Calculated properties

Formula & Space group & System & Functional & Remark & Result \\
\hline
spinel CuFeRh$_4$S$_8$ & - & - & r²SCAN & - & mean Cu Bader volume 14.4 Å³; mean Fe Bader volume 12.9 Å³; mean Rh Bader volume 13.7 Å³; mean S Bader volume 19.6 Å³ \\
monoclinic Gd$_3$Lu$_{13}$O$_{24}$ (gadolinium lutetium oxide) & C2 & - & r²SCAN & - & energy above the convex hull 6 meV atom⁻¹; cohesive energy 7.24 eV atom⁻¹; crystallographic density D$_x$ 9.13 g/cm3 \\
monoclinic IrVO$_5$ (iridium vanadium oxide) & C2/c & gap: HSE06, wavelength: 339, period: 137, width: 41, height: 205 & r2SCAN+U, with independent particles & - & n$_{film}$(339 nm) 2.15; film k at 339 nm 1.32 \\
Ba6SeS5 & C2/m & - & r2SCAN+rVV10 & - & single-crystal elastic constant C44 35.1 GPa; single-crystal elastic constant C55 35.1 GPa; single-crystal elastic constant C66 26.6 GPa; single-crystal elastic constant C15 -12.1 GPa; single-crystal elastic constant C25 12.0 GPa; single-crystal elastic constant C35 0.0 GPa \\
tetragonal KCuFeS$_2$ (potassium copper iron sulfide) & I$\bar{4}$m2 & - & r²SCAN & - & valence-band hole effective mass within the ab plane 4.1 m0; hole effective mass along the c axis 9.1 m0 \\
trigonal Y$_2$TeS$_2$ & P$\bar{3}$m1 & - & r2SCAN+rVV10 & - & shear modulus of elasticity 26.4 GPa; Young's modulus E 70.1 GPa; lateral contraction ratio ν 0.33; crystallographic density D$_x$ 4.66 g/cm3; bulk modulus −V(∂P/∂V) 67.5 GPa; universal anisotropy factor A$_U$ 1.3 \\
orthorhombic Ba$_2$Nb$_2$O$_7$ (barium niobium oxide) & Cmc2$_1$ & hole carriers & HSE06 with spin–orbit coupling & - & Seebeck coefficient at 600 K and a carrier concentration of 1e+18 cm⁻³ 765 μV/K; Seebeck coefficient at 600 K and a carrier concentration of 1e+19 cm⁻³ 567 μV/K; Seebeck coefficient at 600 K and a carrier concentration of 1e+20 cm⁻³ 368 μV/K; Seebeck coefficient at 600 K and a carrier concentration of 1e+21 cm⁻³ 162 μV/K \\
InGa6P7 & R3 & neutral Ga vacancy (site 2 of 2), 28-atom cell & DFT-LDA & doubtful: the moment doesn't fit the electron count, so bands are partly filled on this k-mesh & M$_{tot}$ per cell 1.205 μB; largest on-site spin moment 0.395 μB \\
orthorhombic Rb$_2$BiMoO$_4$(PO$_4$) & Ibca & - & r²SCAN & without LO-TO splitting & highest Γ-point phonon frequency 1117 1/cm \\
orthorhombic NaSCN (sodium rhodanide) & Pnma & - & r²SCAN & - & shear modulus of elasticity 8 GPa; Young's modulus E 21 GPa \\
Zr2MoO7 & P21/c & - & r2SCAN+rVV10 & - & net spin moment 0.00 μB per atom \\
rhombohedral NiIn$_2$SnO$_6$ (nickel indium tin oxide) & R3 & - & r2SCAN+U and HSE06 & - & largest longitudinal piezoelectric stress constant 0.85 C m⁻²; highest longitudinal piezoelectric charge constant d 4.4 pC/N; highest shear-mode piezoelectric charge coefficient 4.6 pC/N; unsigned hydrostatic piezo coefficient d$_h$ 3.0 pC/N; largest longitudinal piezoelectric voltage constant 37.4 mV m/N; square of the maximum thickness-mode electromechanical coupling factor 2.7 % \\
tetragonal CaCu$_8$Sb$_4$ (calcium copper antimonide) & I4/m & - & r²SCAN & - & plasma frequency ω$_p$ 3.71 eV; root mean square (RMS) electron velocity on the Fermi surface 5.74 ×10⁵ m/s; bulk resistivity × electron mean free path 21.8 ×10⁻¹⁶ Ω m²; lowest free-carrier plasma energy 2.86 eV; highest plasma frequency ω$_p$ in any direction 4.99 eV; ρ × λ (best axis) 13.1 ×10⁻¹⁶ Ω m² \\
tetragonal Mn$_2$NiAuN (manganese nickel gold nitride) & P4/mmm & - & r²SCAN & - & real relative permittivity (n² − k²) at 633 nm 5.1; imaginary dielectric function ε$_2$(633 nm) 16 \\
Zn3GaAlSe6 & R3 & N on Se's site, site 9b at 0.0 0.34 0.13, in the growth that favours it most & r2SCAN with HSE06 band edges & further charges may be stable & ΔE$_f$(q = 0) with the Fermi energy at the VBM 3.05 eV; ΔE$_f$(q = -1) with the Fermi energy at the VBM 3.56 eV \\
monoclinic YAgTeS & P2$_1$ & - & r2SCAN+rVV10 & - & mean Ag Bader volume 21.6 Å³; mean Y Bader volume 15.2 Å³; mean Te Bader volume 36.4 Å³; mean S Bader volume 27.9 Å³ \\